DFT results

We ran r²SCAN+U+rVV10 on cubic Fr2MnCl6 [Fm-3m] and found that its magnetic moment per formula unit is 0.00 μB.

When RbKSi2 [P-42c] is calculated with r²SCAN, the magnetic moment per formula unit is 0.00 μB.

When monoclinic S3BrCl [Pc] is calculated with r²SCAN+rVV10, the magnetic moment per formula unit is 0.00 μB.

When monoclinic FeV2O6 [C2/m] is calculated with r²SCAN+U, the magnetic moment per formula unit is 0.00 μB.

When monoclinic MnZrSe3 [P21/m] is calculated with r²SCAN+rVV10, the magnetic moment per formula unit is 0.11 μB.

When tetragonal LiCuGa2Te4 [I-4] is calculated with r²SCAN+rVV10, the magnetic moment per formula unit is 0.00 μB.

When rhombohedral LiMgTi2VC2O3 [R3m] is calculated with r²SCAN, the magnetic moment per formula unit is 0.00 μB.

When Hg3Se2Cl2 [I213] is calculated with r²SCAN, the magnetic moment per formula unit is 0.00 μB.

We ran r²SCAN+rVV10 on tetragonal CsK4Zr8W52Bi8 [P4/mmm] (remark: the magnetic order is undecided) and found that its magnetic moment per formula unit is 0.42 μB.

When V2P [Pmmn] is calculated with r²SCAN, the magnetic moment per formula unit is 0.00 μB.

We ran r²SCAN+U on triclinic RaMo(PO4)2 [P-1] and found that its magnetic moment per formula unit is 0.00 μB.

When tetragonal MgCrSi4O10 [P4/ncc] is calculated with r²SCAN+U (remark: the magnetic order is undecided), the magnetic moment per formula unit is 0.00 μB.

When CrMoBr6 [P42/m] is calculated with r²SCAN+rVV10, the magnetic moment per formula unit is 0.00 μB.

We ran LDA on CoNiCuAl [I-4m2] (remark: another spin order may be lower) and found that its magnetic moment per formula unit is 0.66 μB.

We ran r²SCAN+U on rhombohedral CrMoF6 [R-3] and found that its magnetic moment per formula unit is 0.00 μB.

When trigonal RbCaPuBr6 [P-31c] is calculated with r²SCAN+U, the magnetic moment per formula unit is 5.00 μB.

When rhombohedral Cd3Ge2Te3Se2 [R3m] is calculated with r²SCAN+rVV10, the magnetic moment per formula unit is 0.00 μB.

We ran r²SCAN on trigonal MgCd2CoO4 [P3m1] (remark: not the ground state) and found that its magnetic moment per formula unit is 3.02 μB.

When tetragonal Ti5TcO12 [P-421m] is calculated with r²SCAN, the magnetic moment per formula unit is 0.00 μB.

We ran PBEsol on tetragonal Ti4CrN5 [I4/mmm] (remark: not the ground state) and found that its magnetic moment per formula unit is 2.22 μB.

When monoclinic AgVF4 [C2/c] is calculated with r²SCAN (remark: another spin order may be lower), the magnetic moment per formula unit is 2.00 μB.

When orthorhombic Mn3Co3Ga2 [Pmmm] is calculated with r²SCAN (remark: the magnetic order is undecided), the magnetic moment per formula unit is 15.4 μB.

When cubic PtHg4 [Im-3m] is calculated with PBE, the magnetic moment per formula unit is 0.00 μB.

We ran HISS on LaY2IrO7 [Cmcm] (remark: another spin order may be lower) and found that its magnetic moment per formula unit is 2.00 μB.

We ran HSE06 on rhombohedral MgAl4C4 [R-3m] and found that its magnetic moment per formula unit is 0.00 μB.

When orthorhombic LaRuB4 [Cmmm] is calculated with r²SCAN, the magnetic moment per formula unit is 0.00 μB.

We ran r²SCAN on monoclinic Fe6C [C2/m] and found that its magnetic moment per formula unit is 14.99 μB.

We ran r²SCAN on monoclinic Ca4NiAu [C2/c] and found that its magnetic moment per formula unit is 0.00 μB.

When tetragonal TaFeRh2 [P4/mmm] is calculated with PBEsol+SOC, the magnetic moment per formula unit is 1.69 μB.

When orthorhombic CsLi2FeO3 [Pmmn] is calculated with r²SCAN, the magnetic moment per formula unit is 0.00 μB.

When orthorhombic FeSb (iron monoantimonide) [Pmma] is calculated with r²SCAN+rVV10, the magnetic moment per formula unit is 2.65 μB.

When Cs2Ir2AlAs2Se2 [P-4m2] is calculated with r²SCAN, the magnetic moment per formula unit is 0.00 μB.